Formula & Space group & Case & Functional & Result \\
\hline
Zn2TeSe & P-4m2 & Zn 2p core level, reference: zinc, in space group 194 & r2SCAN meta-GGA & binding energy from the valence band top 1021.53 eV; binding energy shift -0.27 eV; initial state part of the shift -1.26 eV; screening part of the shift 0.99 eV \\
Cu2HgS4Si & Pmn2_1, orthorhombic & Hg 4f, reference: mercury, in space group 166 & r2SCAN meta-GGA & binding energy from the valence band top 100.22 eV; binding energy shift 0.32 eV; initial state part of the shift -0.23 eV; screening part of the shift 0.55 eV \\
Ba2ZnO3 & C2/c & Ba 3d5/2 core level & HSE06 hybrid DFT & binding energy from the valence band top 773.58 eV \\
pyrochlore Lu2Ti2O7 & Fd-3m & Ti 2p3/2 core level & HSE06 hybrid DFT & binding energy from the valence band top 455.43 eV \\
Pb3SnTe4 (lead tin telluride) & Pm-3m, cubic & Pb 4f7/2 & HSE06 hybrid DFT & binding energy from the valence band top 136.46 eV \\
Sr3Ga4O9 & P-1 & Ga 2p3/2 core level & HSE06 hybrid DFT & binding energy from the valence band top 1111.67 eV \\
Sr2CuO3 & Immm & Cu 2p3/2 core level & HSE06 hybrid DFT & binding energy from the valence band top 929.78 eV \\
ZrVO4 (zirconium vanadium oxide) & P2/c, monoclinic & O 1s, reference: IrO2, in space group 136 & r2SCAN meta-GGA & binding energy from the valence band top 529.60 eV; binding energy shift -0.40 eV; initial state part of the shift -1.45 eV; screening part of the shift 1.05 eV \\
CaMoO3 & Pnma & Mo 3d5/2 core level & r²SCAN+U & binding energy from the valence band top 229.06 eV \\
γ-manganese dioxide & C2/m, monoclinic & Mn 2p3/2 & r²SCAN+U & binding energy from the valence band top 643.66 eV \\
orthorhombic silicon diselenide & - & Se 3d5/2 & HSE06 hybrid DFT & binding energy from the valence band top 52.95 eV \\
LiNbO3-type ZnTiO3 & R3c & Zn 2p core level, reference: zinc, in space group 194 & r2SCAN meta-GGA & binding energy from the valence band top 1019.41 eV; binding energy shift -2.39 eV; initial state part of the shift -4.30 eV; screening part of the shift 1.91 eV \\
AgInTe2 & I-42d & In 3d core level, reference: indium, in space group 139 & r2SCAN meta-GGA & binding energy from the valence band top 444.48 eV; binding energy shift 0.58 eV; initial state part of the shift 0.03 eV; screening part of the shift 0.55 eV \\
rutile GeO2 & P42/mnm & O 1s core level & HSE06 hybrid DFT & binding energy from the valence band top 527.77 eV \\
Mg3NiO4 (magnesium nickel oxide) & Pm-3m, cubic & Ni 2p3/2 & r²SCAN+U & binding energy from the valence band top 855.85 eV \\
tetradymite-type Sb2SeTe2 & - & Te 3d, reference: NiTe2, in space group 164 & r2SCAN meta-GGA & binding energy from the valence band top 572.64 eV; binding energy shift 0.02 eV; initial state part of the shift -0.28 eV; screening part of the shift 0.30 eV \\
YSc3O6 & Ia-3 & O 1s core level, reference: IrO2, in space group 136 & r2SCAN meta-GGA & binding energy from the valence band top 527.67 eV; binding energy shift -2.33 eV; initial state part of the shift -3.94 eV; screening part of the shift 1.61 eV \\